DFT results

Task: estimate the r2SCAN+U result for Ti₂CuBa₃O₈ in C2/m.
Answer: unit cell volume (28 atoms) 437.9 Å³ and volume per atom 15.64 Å³

Q: What does r2SCAN meta-GGA give for ordered Ba₀.₂Sr₀.₈O in R3̄m?
A: The cell volume (hexagonal axes, 30 atoms) is 538.5 Å³.

Task: estimate the r2SCAN meta-GGA result for Zn₃CoHf₄ in P4/mmm.
Answer: volume of the conventional unit cell 137.9 Å³ and number of atoms in the cell 8

Task: estimate the HSE06 hybrid DFT result for NaTe in C2/m.
Answer: volume of the unit cell 246.0 Å³ and number of atoms in the cell 8

Task: estimate the r2SCAN+SOC result for Nb₂Ta₂CN in P3m1.
Answer: unit cell volume (6 atoms) 82.31 Å³

Q: What does DFT (PBEsol) give for SnHfSr₂O₆ in P4/mmm?
A: The conventional cell volume is 136.3 Å³ and the number of formula units Z is 1.

Task: estimate the r2SCAN meta-GGA result for Co₂CeP₂ in P4/nmm.
Answer: unit cell volume 142.0 Å³ and number of formula units Z 2

Q: What does vdW-DF-cx give for CuPd in R3̄m?
A: The cell volume (hexagonal axes) is 79.39 Å³ and the number of atoms in the cell is 6.